{"formula": "B2 cesium iodide", "xc": "r2SCAN+rVV10", "minimum Cs–I interatomic distance [Å]": 3.93}
{"formula": "CrMnIr2", "sg": "Pmm2", "xc": "r2SCAN", "minimum Cr–Ir interatomic distance [Å]": 2.65, "minimum Mn–Ir interatomic distance [Å]": 2.66}
{"formula": "LuAP (LuAP)", "xc": "r2SCAN", "minimum Al–O interatomic distance [Å]": 1.90, "minimum Lu–O interatomic distance [Å]": 2.19}
{"formula": "YGe", "sg": "Cmcm", "xc": "r2SCAN", "Ge–Ge nearest-neighbor distance [Å]": 2.62, "minimum Y–Ge interatomic distance [Å]": 2.98}
{"formula": "Na2DyBiSe4", "sg": "P2/m", "xc": "r2SCAN+rVV10", "minimum Dy–Se interatomic distance [Å]": 2.87, "minimum Bi–Se interatomic distance [Å]": 2.93, "minimum Na–Se interatomic distance [Å]": 2.98}
{"formula": "RbAs2S4", "sg": "P-1", "xc": "r2SCAN+rVV10", "S–S nearest-neighbor distance [Å]": 2.10, "minimum As–S interatomic distance [Å]": 2.23, "minimum Rb–S interatomic distance [Å]": 3.28}
{"formula": "BaGd2Si2S8", "sg": "Cc", "xc": "r2SCAN", "minimum Si–S interatomic distance [Å]": 2.10, "minimum Gd–S interatomic distance [Å]": 2.74, "minimum Ba–S interatomic distance [Å]": 3.06}
{"formula": "Ba2Pd3Bi5", "sg": "Ibam", "xc": "r2SCAN+rVV10", "minimum Pd–Bi interatomic distance [Å]": 2.74, "minimum Ba–Bi interatomic distance [Å]": 3.47}